Calculated properties

KHg2RhBr8 [P-1, triclinic] was studied in r2SCAN+rVV10, where its electrons per atom (filled shells, K 3p) equals 6.0, its band centre from the valence band top (filled shells, K 3p) equals -12.42 eV, its electrons per atom (filled shells, Hg 5d) equals 10, its band centre from the valence band top (filled shells, Hg 5d) equals -5.94 eV, its electrons per atom (filled shells, Rh 4d) equals 7.8 and its band centre from the valence band top (filled shells, Rh 4d) equals -2.05 eV.

Nb2GeB [P6_3/mmc, hexagonal] was studied in r²SCAN, where its electrons per atom (filled shells, Nb 4d) equals 4.2, its band centre from the Fermi level (filled shells, Nb 4d) equals -2.73 eV, its electrons per atom (filled shells, Ge 4s) equals 1.3, its band centre from the Fermi level (filled shells, Ge 4s) equals -8.73 eV, its electrons per atom (filled shells, Ge 4p) equals 2.7 and its band centre from the Fermi level (filled shells, Ge 4p) equals -2.91 eV.

Within r²SCAN, CsLiOs2O8 [C2/m, monoclinic] is found to have an electrons per atom (filled shells, Cs 5p) of 6.0, a band centre from the valence band top (filled shells, Cs 5p) of -8.11 eV, an electrons per atom (filled shells, Os 5d) of 4.8, a band centre from the valence band top (filled shells, Os 5d) of -7.22 eV, an electrons per atom (filled shells, O 2p) of 4.7 and a band centre from the valence band top (filled shells, O 2p) of -4.78 eV.

Sc2Zr2BiAs [I4mm, tetragonal] was studied in r²SCAN, where its electrons per atom (filled shells, Sc 3d) equals 1.9, its band centre from the Fermi level (filled shells, Sc 3d) equals -1.69 eV, its electrons per atom (filled shells, Zr 4d) equals 3.3, its band centre from the Fermi level (filled shells, Zr 4d) equals -1.69 eV, its electrons per atom (filled shells, Bi 6s) equals 1.6 and its band centre from the Fermi level (filled shells, Bi 6s) equals -11.78 eV.

Sc4IrAg3 [R-3m, rhombohedral] was studied in r²SCAN, where its electrons per atom (filled shells, Sc 3d) equals 1.9, its band centre from the Fermi level (filled shells, Sc 3d) equals -2.09 eV, its electrons per atom (filled shells, Ir 5d) equals 8.1, its band centre from the Fermi level (filled shells, Ir 5d) equals -2.86 eV, its electrons per atom (filled shells, Ag 4d) equals 9.7 and its band centre from the Fermi level (filled shells, Ag 4d) equals -5.45 eV.

Within r²SCAN, LiCaGe [Pnma] is found to have an electrons per atom (filled shells, Ge 4s) of 1.7, a band centre from the Fermi level (filled shells, Ge 4s) of -7.57 eV, an electrons per atom (filled shells, Ge 4p) of 4.0 and a band centre from the Fermi level (filled shells, Ge 4p) of -1.14 eV.

CaCdCoF6 [P-31c, trigonal] was studied in r2SCAN+U, where its electrons per atom (filled shells, Cd 4d) equals 10, its band centre from the valence band top (filled shells, Cd 4d) equals -6.39 eV, its electrons per atom (filled shells, Co 3d) equals 7.1, its band centre from the valence band top (filled shells, Co 3d) equals -2.04 eV, its electrons per atom (filled shells, F 2p) equals 5.8 and its band centre from the valence band top (filled shells, F 2p) equals -3.49 eV.

HgSnCl4 [C2/c, monoclinic] was studied in r2SCAN+rVV10, where its electrons per atom (filled shells, Hg 5d) equals 9.9, its band centre from the valence band top (filled shells, Hg 5d) equals -6.03 eV, its electrons per atom (filled shells, Sn 5s) equals 1.9, its band centre from the valence band top (filled shells, Sn 5s) equals -4.20 eV, its electrons per atom (filled shells, Sn 5p) equals 1.4 and its electrons per atom (filled shells, Cl 3p) equals 5.5.